DFT results

La2AlO3N (I4mm) / r²SCAN, with polar phonons by Feynman's polaron / mass of the electrons' large polaron 0.619 mₑ / mass of the holes' large polaron 1.627 mₑ
Sr2Cr3CoAs4 (C2/m) / r2SCAN / calculated band gap 0.0 eV
Na2AgAlP2 (Ibam) / HSE06 / calculated band gap 1.8 eV
ordered GaSe0.75S0.25 (Cm), sheet, 1L nanosheet / r²SCAN+D3(BJ) / cleavage energy 0.3 J/m²
YNi2Ge2 (I4/mmm) / r2SCAN / share of sunlight that a flat surface absorbs 45 % / transmittance of daylight through a film 200 nm thick 0.0 % / ratio of the second-greatest to the greatest of the three principal plasma energies 0.78
AlMoC2 (P-6m2) / PBEsol (remark: without LO-TO splitting) / highest zone-center phonon frequency 693 cm⁻¹
Pt3Ga (I4/mcm) / r2SCAN / lattice constant a 5.497 Å / lattice constant c 7.928 Å / density 18.16 g/cm³ / mean distance to the nearest neighbour 2.600 Å [measured: a = 5.492, c = 7.81 Å (γ1', SiU3 type)]
cubic perovskite thallium manganese trichloride / r²SCAN+rVV10 / density 4.96 g/cm³ / energy above competing phases 7 meV/atom / cohesive energy 3.47 eV/atom [measured: TlMnCl3 (phase not stated): density 4.74 g/cm³ (297 K, immersion in n-dodecane)]
CsV2HS2 (P-3m1) / r²SCAN+rVV10 / density 4.49 g/cm³ / energy above competing phases 331 meV/atom / cohesive energy 3.99 eV/atom
Li2IrN (Immm) / r2SCAN / density 7.83 g/cm³ / energy above competing phases -107 meV/atom / cohesive energy 4.22 eV/atom / states at Fermi level 0.24 per eV per atom
La3OsIr2Ga3 (P-62m) / r2SCAN / density 10.55 g/cm³ / cohesive energy 5.40 eV/atom / states at Fermi level 0.75 per eV per atom
Ba2TiSnO6 (Fm-3m) / r2SCAN / density-of-states mass of the electrons 9.589 mₑ / electron mass in the lightest direction 3.56 mₑ / electron mass in the heaviest direction 3.56 mₑ / electrons' distance to the next band at their edge 0.06 eV / density-of-states mass of the holes 6.495 mₑ / hole mass in the lightest direction 1.905 mₑ